As2La5O6P2Ru4 in No. 139
functional: r²SCAN
total spin moment: 0.00 μB/formula unit

CrIr6Zr in No. 123
functional: r²SCAN
remark: another spin order may be lower
total spin moment: 1.30 μB/formula unit

Mo2TaTi2 in No. 166
functional: OFR2
total spin moment: 0.00 μB/formula unit

Bi7In3Mg2Ta3 in No. 129
functional: r²SCAN
total spin moment: 0.00 μB/formula unit

Al3CCo8 in No. 89
functional: PBEsol+SOC
remark: another spin order may be lower
total spin moment: 8.27 μB/formula unit

La2Cr2C2N in C2/m
functional: r²SCAN
total spin moment: 0.00 μB/formula unit

Hf2O12PbSc4 in No. 2
functional: r²SCAN
total spin moment: 0.00 μB/formula unit

Mn6Fe3CoNi2 in Cm
functional: GGA-PBEsol
remark: another spin order may be lower
total spin moment: 0.58 μB/formula unit

BaO6PaSrY in No. 146
functional: r²SCAN
total spin moment: 0.00 μB/formula unit

RaTiO3 in Cmcm
functional: r2SCANh
total spin moment: 0.00 μB/formula unit

B8BiCd2Zr5 in No. 156
functional: r²SCAN
total spin moment: 0.00 μB/formula unit

L12-ordered Fe3Pt
functional: GGA-PBE
total spin moment: 8.56 μB/formula unit

MgO8Rh3Zn2 in No. 166
functional: r²SCAN
total spin moment: 0.00 μB/formula unit

WNbCrN3 in R32
functional: DFT-LDA
remark: another spin order may be lower
total spin moment: 0.79 μB/formula unit

Cd6CuMg24S32Tl in No. 215
functional: r2SCANh
total spin moment: 0.00 μB/formula unit

Al2GaMn2Pb in No. 99
functional: PW91
remark: another spin order may be lower
total spin moment: 4.29 μB/formula unit

CsHf4N5O in No. 166
functional: r2SCAN+rVV10
total spin moment: 0.00 μB/formula unit

Co2IrMn in No. 225
functional: r²SCAN
total spin moment: 8.75 μB/formula unit

BCo2 in No. 140
functional: r2SCAN+rVV10
total spin moment: 2.66 μB/formula unit

Bi2O5S in No. 2
functional: r2SCAN+rVV10
total spin moment: 0.00 μB/formula unit

Pt3HgTl2 in P6/mmm
functional: r2SCAN+rVV10
total spin moment: 0.00 μB/formula unit

As3La3Sb2Sc in No. 193
functional: r²SCAN
total spin moment: 0.00 μB/formula unit

MgSn2Y2 in No. 71
functional: r²SCAN
total spin moment: 1.2 μB/formula unit

Cd20Li3Se24V in No. 146
functional: r2SCAN+rVV10
total spin moment: 0.00 μB/formula unit